Computed values

According to r²SCAN, Na2Ca3Al2F14 in I213 has a mass per unit volume of 3.04 g/cc, an energy relative to the most stable decomposition products of 0 meV per atom and a cohesive energy (E_coh) of 5.22 eV/atom. In the lab, Na2Ca3Al2F14 (I213) shows a density of 2.974 g/cm³ (verneite, from unit cell and empirical formula of natural sample, X-ray density).

According to r²SCAN, Gd₂MoO₆ in I4̄2m, #121 has an electron density-of-states effective mass of 8.5 m0, a NC (300 K) of 6.2e+20 per cm³, a gap to the next-higher conduction band in the same spin channel of 0.52 eV, a hole effective mass of 2.7 m0, a density of states effective mass of holes of 9.0 m0 and an effective valence band density of states (300 K) of 6.7e+20 per cm³.

According to HSE, BaAg₂PdF₆ in C2/m, #12 has a calculated minimum direct band gap of 3.58 eV and a calculated Eg (with SOC) of 3.26 eV.

According to r²SCAN, ScHf₃Co₂ in Pmc2₁, #26 has a 3d-projected electron count per Sc site in the occupied bands of 1.8, a DOS-weighted average of E − EF over occupied Sc 3d states of -1.62 eV, a 5d-projected electron count per Hf site in the occupied bands of 3.1, a DOS-weighted average of E − EF over occupied Hf 5d states of -2.00 eV, a 3d-projected electron count per Co site in the occupied bands of 7.9 and a DOS-weighted average of E − EF over occupied Co 3d states of -1.79 eV.

According to r²SCAN, Mo₁₂NiSi₃ in Pmmm, #47 has a calculated electronic band gap of 0.00 eV.

At the r²SCAN level, Cu₇Ag in P6̄m2, #187 ((101̄0) plane strained biaxially by +1.5%, remaining dimensions unchanged) shows a mean distance to the closest neighbouring atom of 2.567 angstrom, a shortest bond length from Cu to its first coordination sphere of 2.513 angstrom and a longest center-to-vertex distance in the Cu coordination polyhedron of 2.744 angstrom.

At the r²SCAN level, NaHoP₂O₇ in P2₁/c, #14 shows a formation energy per atom of -2.89 eV/atom.

According to r2SCAN with HSE06 band edges, a V_W center in YWN₃ in P2₁/m, #11 has a (0/-1) level relative to the valence band maximum of 1.99 eV and a (0/-1) level's depth below the conduction band minimum of 0.39 eV.